DFT results

HSE06 predicts that K₂Zn₅As₄ [Cmcm, No. 63] has a calculated direct band gap of 1.40 eV and a calculated band gap in the presence of spin-orbit coupling of 1.02 eV.
HSE06 predicts that interstitial N in Al₂(CN₂)₃ [R3̄c, No. 167] has a (0/+) donor level above the valence band of 0.79 eV, a (0/+) donor level below the conduction band of 3.38 eV, a (−/0) acceptor level above the valence band of 2.36 eV, a (−/0) acceptor level below the conduction band of 1.82 eV, a (3−/−) transition level above the valence band of 3.23 eV and a (3−/−) transition level below the conduction band of 0.94 eV.
r2SCAN+rVV10 predicts that Mg₁₀AuBi₄ [I4/m, No. 87] has a CIE 1976 lightness of 76, a color coordinate a* of -4, a color parameter b* of 7 and a colour coordinate C* (CIELAB) of 8.
r2SCAN gives Pd2AsTe [P-6m2] an average volume per atom of 19.6 Å3/atom.
AM05 predicts that Ti₂C [P3̄m1, No. 164] has a density of states N(E) averaged over approximately E_F ± 0.2 eV of 0.761 states/eV per atom and a mean magnitude of the group velocity on the Fermi surface of 2.471 10⁵ m/s.
r2SCAN+rVV10 gives RuIrO4 [Cmmm] a density of 9.46 g cm⁻³, an E_coh per atom of 5.40 eV atom⁻¹ and a DOS(E_F) of 0.344 per eV per atom.
r2SCAN predicts that Zn₄Ga₅Al₂ [C2/m, No. 12] has an ε_2^inter(3 eV) of 11 and an ε_2^inter(5 eV) of 2.0.
HSE06 + spin-orbit coupling predicts that conduction electrons in alpha-GaF₃ has a maximum S²σ/τ at 300 K of 3.0 ×10¹⁰ W/(m K² s), a maximum S²σ/τ at 600 K of 8.3 ×10¹⁰ W/(m K² s) and a maximum S²σ/τ at 900 K of 15 ×10¹⁰ W/(m K² s).
r2SCAN predicts that Mg₆PtIn₃ [Pnnm, No. 58] has a real permittivity ε′ at 633 nm of -23 and an absorptive part ε_2 of the complex permittivity for 633 nm light of 18.
r2SCAN with HSE06 band edges gives F on O's site in Gd2S3-type Y2O3 [Pnma] (site 4c at 0.03 0.25 0.39, in the growth that favours it most) an E_f(q = +1, E_F = E_VBM) of -3.85 eV and an E_f(q = 0, E_F = E_VBM) of 0.41 eV.
r2SCAN+U predicts that KMg2FeAlSi3O12 [P1] has an average volume per atom of 12.1 Å3/atom.
r2SCAN gives Mg₃Pd₂₀Si₆ [Fm3̄m, No. 225] a plasma frequency ω_p of 3.09 eV, a square root of the mean-square Fermi velocity of 3.82 ×10⁵ m/s and a ρ_0λ product of 20.8 ×10⁻¹⁶ Ω m².